| formula | symmetry | theory | remark | incompressibility [GPa] |
|---|---|---|---|---|
| 6H-MoCr$_2$Ba$_3$O$_9$ | - | r²SCAN | - | 141 |
| BiSc$_2$ | I4/mmm | r²SCAN | - | 65 |
| ordered SrCu$_2$Ge$_{1.5}$Si$_{0.5}$ | P-4m2 | r²SCAN | - | 82 |
| UIn$_2$O$_6$ | P321 | r²SCAN | - | 152 |
| BaAl$_2$O$_7$B$_2$ | R32 | r²SCAN | - | 96 |
| In$_5$Th$_3$ | Cmcm | r²SCAN | - | 78 |
| PdAsS | P2$_1$3 | r²SCAN | - | 110 |
| CaNi2SiP | I4mm | r²SCAN | - | 122 |
| Sn$_4$Ga$_2$In | Cmmm | r²SCAN | - | 48 |
| NaCoMnO4 | Pmmn | r²SCAN | - | 99 |
| GeBr$_2$Cl$_2$ | F-43m | r²SCAN+rVV10 | - | 6 |
| TaOsIr | Ama2 | r²SCAN | - | 311 |
| KGeF2I | P21/m | SevenNet-0+D3(BJ) (machine-learned potential) | doubtful: it relaxed to a cell whose proportions differ from the given one's by over 8% | 15 |
| LiPt$_3$Sr$_2$Sb$_4$ | P-4m2 | PET-OMat-S (machine-learned potential) | - | 71 |
| RhAgS$_2$ | P6$_3$/mmc | r²SCAN+rVV10 | - | 102 |
| NdCsS$_2$ | P6$_3$/mmc | r²SCAN+rVV10 | - | 44 |
| SrNd2Cu2O6 | I4/mmm | r²SCAN | - | 146 |
| Cs2CaH4 | I4/mmm | r²SCAN | - | 16 |
| Ca2InTaO6 | P21/c | r²SCAN | - | 165 |
| CdZn$_2$BeTe$_4$ | P-42m | GGA-PBEsol | - | 50 |
| Pt$_4$Zr$_3$Si$_4$ | Immm | r²SCAN | - | 198 |
| AgSeO4 | P-1 | r²SCAN | - | 28 |
| InGa3Sb4 | Pmm2 | SevenNet-0 (machine-learned potential) | - | 39 |
| CuPt$_2$Sc | P4/mmm | r²SCAN | - | 186 |